Simulation summary

Task: estimate the r2SCAN, against HSE06's band edges result for H in an interstitial position (Hᵢ) in monoclinic Lu₂Zr₂O₇ (C2/m).
Answer: donor ionization energy ΔED from the conduction band edge 2.05 eV, acceptor ionization energy ΔEA from the valence band edge 3.77 eV, deepest defect energy level (above the VBM or below the CBM, whichever is closer) 2.05 eV and H⁺ interstitial formation energy at the top of the valence band (chemical potential from H₂ gas) -2.30 eV

Task: estimate the r2SCAN+rVV10 result for amorphous Zn65In30Ga5 oxide (remark: a learned potential made the glass; this method failed its lab check; its conductivities tend to be low).
Answer: thermal conductivity at 600 K from Allen-Feldman theory 0.863 W/m-K

Task: estimate the SOGGA result for the (100) surface plane of tetragonal Mg₃WRh₄ (I4/mmm) (slab thickness = 10.9 Å).
Answer: DOS within ~0.2 eV of EF 0.480 states/eV per atom

Task: estimate the r2SCAN+rVV10 result for monoclinic Ba₅Nb₂O₉(O₂) (C2/c).
Answer: modulus of rigidity (G) 42 GPa and E-modulus 109 GPa

Task: estimate the r2SCAN result for orthorhombic Y₂HfN₃ (Immm).
Answer: ⟨v_F²⟩^(1/2) 0.91 ×10⁶ m/s, Allen–Dynes logarithmically averaged phonon energy 33 meV, λ-weighted rms phonon frequency √⟨ω²⟩ 43 meV, electron-phonon coupling constant λ times mean square phonon energy 730 meV², energy below which phonons contribute 50% of the EPC constant λ 43 meV and ħω_max 72 meV

Task: estimate the r2SCAN result for hexagonal Ni₆GeSb (P6̄m2).
Answer: ΔHf -0.13 eV per atom

Task: estimate the r2SCAN result for hexagonal Zr₂PtAl₃ (P6₃/mmc).
Answer: mean local plus induced spin moment per Zr atom 0.49 Bohr magnetons

Q: What does r2SCAN+rVV10 with HSE06 band edges give for the Cl self-interstitial (Clᵢ) in trigonal DyAl₃Cl₁₂ (P3₁12)?
A: The full width at half maximum of the emission band at room temperature for electron capture at charge 0 is 0.66 eV.

Q: What does r2SCAN+rVV10 with HSE06 band edges give for the CeO₂(111) (Fm3̄m)/WSe₂(0001) (P6₃/mmc) heterointerface?
A: The VBO (CeO₂ − WSe₂) is -2.09 eV and the CBO (CeO₂ − WSe₂) is -0.03 eV.

Task: estimate the PET-OMAD-S (machine-learned potential) result for tetragonal Al₂SbBi (P4̄m2).
Answer: compression modulus 47 GPa

Q: What does HSE06 + SOC give for an In₀.₃₇₅Ga₀.₆₂₅As₀.₈₇₅Sb₀.₁₂₅/In₀.₁₂₅Al₀.₀₆₂₅Ga₀.₈₁₂₅As₀.₅₆₂₅Sb₀.₄₃₇₅ heterostructure (substrate: InP(001))?
A: The CBO (In₀.₁₂₅Al₀.₀₆₂₅Ga₀.₈₁₂₅As₀.₅₆₂₅Sb₀.₄₃₇₅ − In₀.₃₇₅Ga₀.₆₂₅As₀.₈₇₅Sb₀.₁₂₅) is 0.352 eV, the VBO (In₀.₃₇₅Ga₀.₆₂₅As₀.₈₇₅Sb₀.₁₂₅ − In₀.₁₂₅Al₀.₀₆₂₅Ga₀.₈₁₂₅As₀.₅₆₂₅Sb₀.₄₃₇₅) is -0.153 eV, the calculated Eg(In₀.₃₇₅Ga₀.₆₂₅As₀.₈₇₅Sb₀.₁₂₅) is 0.502 eV and the calculated Eg(In₀.₁₂₅Al₀.₀₆₂₅Ga₀.₈₁₂₅As₀.₅₆₂₅Sb₀.₄₃₇₅) is 0.700 eV.

Task: estimate the r2SCAN+rVV10 result for trigonal Cd₅P₂I₄ (P31m).
Answer: crystal density 4.99 g/cc, formation energy ΔEcp relative to the most competing phases 11 meV/atom and energy of cohesion 2.23 eV per atom

Q: What does r2SCAN+rVV10 give for a-Hf₁₄.₇Y₈.₅Al₇.₇Zr₅.₉O₅₈.₈N₄.₄ (remark: a learned potential made the glass)?
A: The volumetric mass density is 6.84 g/cc.

Q: What does r2SCAN, for the best-conducting or the mean polarisation give for rhombohedral ErLuTe₂ (R3̄m) (remark: above a zero of ε1 at 2.55 eV that is too damped to count)?
A: The lowest plasmon energy ħω_p (highest-conductivity or averaged polarization) is 14.10 eV.

Q: What does r2SCAN+rVV10 with HSE06 band edges give for N on As's site in Ba3Si2As4 (C2/c) (site 8f at 0.25 0.2 0.29, in the growth that favours it most)?
A: The E_form at the VBM (q = +1) is 1.77 eV and the E_form at the VBM (q = 0) is 1.90 eV.

Task: estimate the HSE06 result for tetragonal SrThNb₂O₈ (I4̄).
Answer: calculated minimum direct band gap 5.65 eV, calculated band gap in the presence of spin-orbit coupling 5.58 eV and calculated smallest direct gap including spin–orbit coupling (SOC) 5.64 eV

Q: What does r2SCAN give for tetragonal BaMgAuSn₂ (I4̄m2)?
A: The EFG Vzz (Ba) is 2.31 ×10²¹ V/m², the Ba-site field-gradient asymmetry parameter is 0.00, the absolute value of the nuclear quadrupole coupling constant of barium is 13.2 MHz, the position of the highest-frequency peak in the barium NQR spectrum is 6.59 MHz, the EFG Vzz (Mg) is -0.97 ×10²¹ V/m² and the Mg-site field-gradient asymmetry parameter is 0.00.

Task: estimate the HSE12 result for Ti4AlC2Se (P-6m2) (on the lattice of Ti4GaC2Se).
Answer: calculated band gap 0.00 eV

Task: estimate the PBEsol result for tetragonal CdAs₂ (I4₁22).
Answer: compression modulus 45 GPa

Q: What does r2SCAN+U give for orthorhombic Np₃O₇F (Cmmm)?
A: The mean net atomic charge of Np from Bader analysis is 2.82 e, the mean net atomic charge of O from Bader analysis is -1.10 e and the mean net atomic charge of F from Bader analysis is -0.76 e.

Q: What does r2SCAN shifted to the HSE06 gap give for tetragonal Cu₂Se (P4₃2₁2)?
A: The calculated absorption edge offset above Eg is 0.25 eV, the photon energy hν at the 10 per micron onset of direct absorption is 2.23 eV, the optical absorption coefficient for vertical transitions at a wavelength of 589 nm is 8.3 per μm and the limiting efficiency of a 0.5-micrometre-thick solar cell based on the direct absorption spectrum is 24.5 %.

Q: What does r2SCAN give for orthorhombic Au₈Zn₂Al₃ (Cmmm)?
A: The gold 5d occupation number per atom is 9.7, the centre of gravity of the occupied Au 5d states with respect to the Fermi energy is -5.12 eV, the zinc 3d occupation number per atom is 10, the centre of gravity of the occupied Zn 3d states with respect to the Fermi energy is -7.75 eV, the aluminum 3p occupation number per atom is 2.5 and the centre of gravity of the occupied Al 3p states with respect to the Fermi energy is -4.75 eV.

Task: estimate the PBEsol result for a neutral Ti antisite on the W site (TiW) in trigonal TiNbWN₃ (P3m1) (24 atoms per supercell, pure elements as reference).
Answer: formation enthalpy -2.85 eV

Q: What does r2SCAN with HSE06 band edges give for the Zr self-interstitial (Zrᵢ) in triclinic Y₄Zr₃O₁₂ (P1̄) (under the most favorable growth conditions for the defect)?
A: The formation energy (EF = Eg/2) is -0.56 eV.

Q: What does vdW-DF2 give for trigonal Sc₃NiZn₂ (P3̄m1) (at 3 GPa)?
A: The DOS within ~0.2 eV of EF is 0.763 states/eV per atom.

Q: What does r2SCAN give for tetragonal La₃Si₆N₁₁ (P4bm)?
A: The ΔHf is -1.53 eV per atom.

Q: What does r2SCAN+rVV10 give for trigonal GaBi₄Se₇ (P3̄m1)?
A: The ΔHf is -0.40 eV per atom.

Q: What does r2SCAN+U give for monoclinic In₂VF₆ (P2₁/c)?
A: The mean net atomic charge of In from Bader analysis is 1.24 e, the mean net atomic charge of V from Bader analysis is 2.11 e and the mean net atomic charge of F from Bader analysis is -0.76 e.

Q: What does r2SCAN give for orthorhombic NbIrGe (Pnma)?
A: The modulus of rigidity (G) is 103 GPa and the E-modulus is 271 GPa.

Task: estimate the HSE06 result for tetragonal CeGeO (I4/mmm).
Answer: maximum magnitude of the atomic-sphere moment μ(Ce) 0.78 Bohr magnetons

Task: estimate the r2SCAN result for orthorhombic Pd₇Pt₂Bi₂ (Imm2).
Answer: mean Bader atomic volume of palladium 16.3 Å^3, mean Bader atomic volume of platinum 18.1 Å^3 and mean Bader atomic volume of bismuth 20.1 Å^3

Task: estimate the r2SCAN result for tetragonal Ba₄YCuW₂O₁₂ (P4/mmm).
Answer: mean Bader atomic volume of barium 22.4 Å^3, mean Bader atomic volume of yttrium 11.7 Å^3, mean Bader atomic volume of copper 11.1 Å^3, mean Bader atomic volume of tungsten 8.5 Å^3 and mean Bader atomic volume of oxygen 13.3 Å^3